Computed values

According to r2SCAN, Ga2SeS2 (Cc) (at 300 K) has a frequency at which the normalised accumulated lattice thermal conductivity reaches 50% of 41 1/cm and a frequency at which the normalised accumulated lattice thermal conductivity reaches 90% of 78 1/cm. At the r2SCAN level, TiCoRuAl (F-43m) (at 600 K) shows a frequency at which the normalised accumulated lattice thermal conductivity reaches 50% of 146 1/cm and a frequency at which the normalised accumulated lattice thermal conductivity reaches 90% of 267 1/cm. At the r2SCAN level, rock-salt CaO (Fm-3m) (at 300 K) shows a frequency at which the normalised accumulated lattice thermal conductivity reaches 50% of 155 1/cm and a frequency at which the normalised accumulated lattice thermal conductivity reaches 90% of 280 1/cm. At the r2SCAN+rVV10 level, AgGaGeSe4 (I-4) (at 300 K) shows a frequency at which the normalised accumulated lattice thermal conductivity reaches 50% of 27 1/cm and a frequency at which the normalised accumulated lattice thermal conductivity reaches 90% of 61 1/cm. According to r2SCAN+U, MnF2 (Pbcn) (at 300 K) has a frequency at which the normalised accumulated lattice thermal conductivity reaches 50% of 65 1/cm and a frequency at which the normalised accumulated lattice thermal conductivity reaches 90% of 215 1/cm. At the r2SCAN+rVV10 level, Ba2MgS3 (Pnma) (at 300 K) shows a frequency at which the normalised accumulated lattice thermal conductivity reaches 50% of 40 1/cm and a frequency at which the normalised accumulated lattice thermal conductivity reaches 90% of 130 1/cm. At the r2SCAN+rVV10 level, Zn3BeTe4 (P-43m) (at 600 K) shows a frequency at which the normalised accumulated lattice thermal conductivity reaches 50% of 35 1/cm and a frequency at which the normalised accumulated lattice thermal conductivity reaches 90% of 79 1/cm. According to r2SCAN+rVV10, α-BeCl2 (Ibam) (at 600 K) has a frequency at which the normalised accumulated lattice thermal conductivity reaches 50% of 107 1/cm and a frequency at which the normalised accumulated lattice thermal conductivity reaches 90% of 270 1/cm.